DFT results

| Compound | Space group | System | Functional | Remark | Heat of formation [eV atom⁻¹] | experiment |
|---|---|---|---|---|---|---|
| Pt6PdCa2SrB2 | R-3m, No. 166 | - | DFT-r2SCAN | - | -0.85 | - |
| strontium aluminum niobate | Fm-3m, No. 225 | - | vdW-DF2 | - | -3.41 | - |
| WVC2 | P63/mmc, No. 194 | spin-paired calculation | DFT-r2SCAN | - | -0.22 | - |
| LiB3O2N2 | P21/m, No. 11 | - | DFT-HSE06 | - | -1.79 | - |
| MgIrB | P6222 | - | DFT-r2SCAN | - | -0.50 | - |
| AuFr2OH | P21/m, No. 11 | - | r2SCAN+rVV10 | - | -0.92 | - |
| Au3AgIn3Sn2 | C2221 | - | r2SCAN+SOC | doubtful: it includes the strain energy of another functional's geometry | -0.19 | - |
| Rh3MnTi2 | Cmmm, No. 65 | - | DFT-r2SCAN | - | -0.76 | - |
| Au2Mn | Immm, No. 71 | - | DFT-HSE06 | - | -0.34 | - |
| zirconium tin carbide MAX phase | - | - | vdW-DF3-opt2 | - | -0.87 | - |
| Cs2SrSe2O6 | R-3m, No. 166 | - | DFT-r2SCAN | - | -1.80 | - |
| Cr2Cs3Se4 | C2/c, No. 15 | - | r2SCAN+rVV10 | - | -1.08 | - |
| PtSn2Se6 | R-3 | - | DFT (LDA) | - | -0.41 | - |
| Si2ON2 | Cmc21 | - | DFT-r2SCAN | - | -1.83 | formation enthalpy = -925 kJ/mol (sinoite, 298.15 K) |
| YTi2Pd8 | C2/m | - | DFT-r2SCAN | - | -0.66 | - |
| ZnCa3O4 | Pm-3m, No. 221 | - | DFT (LDA) | - | -2.81 | - |
| Rb2PbSe2O8 | R-3m, No. 166 | - | DFT-r2SCAN | - | -1.33 | - |
| AlTlP2S7 | C2, No. 5 | - | DFT-r2SCAN | - | -0.57 | - |
| Ba4WN4Cl2 | P21/m | - | r2SCAN+rVV10 | - | -1.71 | - |
| InLaSe2 | P21/m, No. 11 | - | DFT (LDA) | doubtful: it includes the strain energy of another functional's geometry | -1.36 | - |
| Pt6Ni3Ti7N3 | Pm-3m, No. 221 | - | DFT-PBEsol | - | -1.12 | - |
| AlAuLa2Te5 | Cmc21, No. 36 | - | r2SCAN+rVV10 | - | -1.17 | - |
| Hg2BiTe4 | P-3m1, No. 164 | - | r2SCAN+rVV10 | - | -0.06 | - |
| LiCu2Au | I-4m2, No. 119 | - | PET-MAD-S 1.6 (machine-learned potential) | - | -0.18 | - |
| Tm2Ba3O5F2 | I4/mmm, No. 139 | - | DFT-r2SCAN | - | -3.66 | - |
| Na2B2Se7 | C2/c, No. 15 | - | DFT-r2SCAN | - | -0.51 | - |
| CuLa2Si3 | P-6m2, No. 187 | - | DFT-PBEsol | - | -0.71 | - |
| SnAlNb6 | Pm-3, No. 200 | - | DFT-r2SCAN | - | -0.22 | - |
| ZnBaTlBr5 | C2/c, No. 15 | - | r2SCAN+rVV10 | - | -1.49 | - |
| IrLaRb3O6 | R-3c, No. 167 | - | DFT-r2SCAN | - | -1.85 | - |
| FeCo2Pt3Ni2 | P4mm | - | SevenNet-0 (machine-learned potential) | - | -0.01 | - |
| V3GeN | Cmcm, No. 63 | - | DFT-PBEsol | - | -0.84 | - |